Computed values

Task: estimate the r2SCAN+rVV10 result for YH2Br (P-3m1, no. 164) (remark: without LO-TO splitting).
Answer: maximum zone-center phonon frequency (no LO-TO splitting) 1246 cm^-1

Task: estimate the PET-OMAD-S+D3(BJ) (machine-learned potential) result for In5As4Sb (I-4m2) (+1.6% uniaxial strain along [001]) (remark: without LO-TO splitting).
Answer: maximum zone-center phonon frequency (no LO-TO splitting) 225 cm^-1

Task: estimate the SevenNet-0 (machine-learned potential) result for GaCu2Zr (Fm-3m, no. 225) (remark: without LO-TO splitting).
Answer: maximum zone-center phonon frequency (no LO-TO splitting) 175 cm^-1

Q: What does r2SCAN+D3(BJ) give for YHCl2 (P6_3/mmc, no. 194) (remark: without LO-TO splitting)?
A: The maximum zone-center phonon frequency (no LO-TO splitting) is 1251 cm^-1.